Computed values

Formula, Space group, Functional, Result
CsLiI2, No. 129, DFT-HSE06, volume of the conventional unit cell 339.3 Å³; number of atoms in the cell 8; volume per atom 42.41 Å³
La2NiAs2, No. 139, DFT-HSE06, volume of the conventional unit cell 268.1 Å³; number of atoms in the cell 10
CsLiHgF6, No. 162, DFT-r2SCAN, volume of the conventional unit cell 326.4 Å³; number of formula units Z 2
K2AgAu, No. 63, DFT-r2SCAN, volume of the conventional unit cell (16 atoms) 481.8 Å³; volume per atom 30.11 Å³
HgAsP, P3m1, DFT-PBEsol, volume of the conventional unit cell 69.34 Å³; number of atoms in the cell 3
LaYO2I2, No. 51, HSE06+D3, volume of the conventional unit cell (12 atoms) 284.4 Å³
Pt4AgAu, Cm, DFT-r2SCAN, volume of the conventional unit cell (36 atoms) 573.1 Å³
Ti2S2Se, P-3m1, PBE+D3(BJ), volume of the conventional unit cell (Z = 1) 109.7 Å³
Co9ZnGa2, No. 123, DFT-PBEsol, volume of the conventional unit cell 132.3 Å³; number of formula units Z 1
stannite Cu2CdSnSe4, -, DFT-r2SCAN, volume of the conventional unit cell 392.8 Å³; number of formula units Z 2; volume per atom 24.55 Å³
Zr2TiSnO8, C222, rigid-ion Morse (force field), volume of the conventional unit cell (Z = 2) 319.9 Å³; volume per atom 13.33 Å³
Mn2AuN, No. 166, PET-OMat-S (machine-learned potential), "volume of the conventional unit cell (hexagonal axes, 12 atoms) 143.0 Å³"